Calculated properties

| crystal | space group | system | theory | result |
|---|---|---|---|---|
| BaHTe | R3m | - | r2SCAN+rVV10 | energy separation ΔE to the next valence band 0.22 eV |
| CaNi2(P2O7)2 | P1 | - | HSE06 hybrid DFT | calculated Eg 1.11 eV |
| NaP15 (sodium phosphide) | P-1 | (1-11) slab, terminated by 3 P over 3 P and 3 P | r2SCAN+rVV10 | occupied surface-state level above the bulk VBM 0.12 eV; direction-averaged surface stress (tensile positive) 0.1 N/m |
| K(110)/TiAl-terminated Ti3AlC(001) | - | - | r2SCAN+rVV10 | ideal work of separation (W_sep) 0.75 J/m^2; work of adhesion Wad (at most 2γ_metal) 0.26 J/m^2; Young–Dupré contact angle 0 deg; equilibrium interfacial distance d0 3.22 angstrom |
| Hg6ZnS2Se5 | R3m | - | r2SCAN meta-GGA | lowest zone-center optical phonon frequency (negative if imaginary) 13.54 cm⁻¹ |
| LiNd5Se8 (lithium neodymium selenide) | I-4 | - | r2SCAN+rVV10 | conduction-band effective mass parallel to the ab plane 0.54 m0; me*[001] 0.76 m0 |
| I4_1/a CaZnF4(001) covered by Im-3m Ta(100) | - | - | r2SCAN+rVV10 | shortest interatomic distance across the interface 2.08 angstrom; dipole-induced potential shift at the interface 0.0874 eV |
| MgFeO4 (magnesium iron oxide) | Pnc2 | at the lattice parameters of MgRuO4 | r2SCAN meta-GGA | lowest zone-center optical phonon frequency (negative if imaginary) -64.31 cm⁻¹ |